- YGa2 (space group P6/mmm): DFT-PBE unit-cell volume (Z = 1) 63.46 Å³
- Mg2Hg (space group R-3m): DFT (r2SCAN) unit-cell volume (hexagonal axes) 399.1 Å³, number of atoms in the cell 18
- Li₂TaNbO₆ (space group R3, no. 146): AM05 unit-cell volume (hexagonal axes, 30 atoms) 319.8 Å³, volume per atom 10.66 Å³
- TaSiGe2 (space group R3m): PET-MAD-S 1.6 (machine-learned potential) unit-cell volume (hexagonal axes, Z = 3) 274.3 Å³, volume per atom 22.86 Å³
- Y₄TeSe₃ (space group P6₃/mmc, no. 194): DFT (r2SCAN) unit-cell volume 403.0 Å³, number of formula units Z 2
- LiCrS₂ (space group P-3m1, no. 164): SevenNet-l3i5 (machine-learned potential) unit-cell volume (4 atoms) 63.67 Å³
- PdAg (space group P-6m2, no. 187): DFT-PBEsol unit-cell volume (Z = 1) 31.02 Å³, volume per atom 15.51 Å³
- MnFeSiO₄ (space group Cmc2₁, no. 36): hybrid DFT (HSE06) unit-cell volume 590.8 Å³, number of atoms in the cell 56